Formula; Symmetry; Theory; Harmonic mean of the directional hole effective masses [m_e]
TeI4; #141; DFT-LDA; 1.957